First-principles data

[MACE-MPA-0 (machine-learned potential)] tetragonal GdCuInO4 [I4mm]: cell volume (Z = 2) = 174.9 Å³, volume per atom = 12.49 Å³
[DFT (r2SCAN)] cubic TaIr6InB [F-43m]: cell volume = 514.4 Å³, number of atoms in the cell = 36
[DFT (PBEsol)] rhombohedral Ga4B3Sb7 [R3m]: cell volume (hexagonal axes, Z = 3) = 996.9 Å³, volume per atom = 23.74 Å³
[MEAM (force field)] MnNi3Co2 [Amm2]: cell volume (12 atoms) = 134.5 Å³
[HSE06+D3] hexagonal GaAlS2 [P-6m2]: cell volume = 176.2 Å³, number of formula units Z = 2
[DFT (PBEsol)] rhombohedral Bi2Te3 [R-3m]: cell volume (hexagonal axes, 15 atoms) = 510.3 Å³
[SCAN+rVV10] monoclinic SiMoO5 [C2/c]: cell volume (Z = 4) = 342.0 Å³
[PET-MAD-S 1.6 (machine-learned potential)] Ti2Nb2C3 [C2/m]: cell volume = 167.9 Å³, number of atoms in the cell = 14
[MACE-MPA-0 (machine-learned potential)] rhombohedral ordered Rb0.8Li0.2I [R-3m]: cell volume (hexagonal axes) = 1381 Å³, number of atoms in the cell = 30, volume per atom = 46.03 Å³
[hybrid DFT (HSE06)] orthorhombic Cs2WO3(SeO3) [Pnma]: cell volume (Z = 4) = 798.4 Å³, volume per atom = 19.96 Å³
[DFT (r2SCAN)] monoclinic Cs2KRbS6 [Cm]: cell volume = 638.4 Å³, number of formula units Z = 2
[DFT (PBEsol)] monoclinic W2Mo3 [C2/m]: cell volume = 154.9 Å³, number of formula units Z = 2